DFT results

PdTe2 [P-3m1]; WC; unit cell volume (Z = 1): 73.50 Å³
CdSnSi2O6 [R-3]; rev-vdW-DF2; unit cell volume (hexagonal axes, Z = 6): 743.7 Å³; volume per atom: 12.39 Å³
tetragonal BaHfN2 [No. 129]; GGA-PBEsol; unit cell volume (8 atoms): 141.3 Å³
Zr2Ti3Si4 [P21/c]; GGA-PBEsol; unit cell volume: 286.1 Å³; number of atoms in the cell: 18
tetragonal Cd3SnSe2Te2 [No. 99]; GGA-PBEsol; unit cell volume: 205.8 Å³; number of atoms in the cell: 8; volume per atom: 25.72 Å³
InGa3N4 [Pmn21]; HSE; unit cell volume: 196.6 Å³; number of formula units Z: 2
L12 titanium trialuminide [No. 221]; PET-OMAD-S (machine-learned potential); unit cell volume: 61.56 Å³; number of atoms in the cell: 4
trigonal Hf2TiW3C2 [No. 156]; r²SCAN; unit cell volume: 119.3 Å³; number of atoms in the cell: 8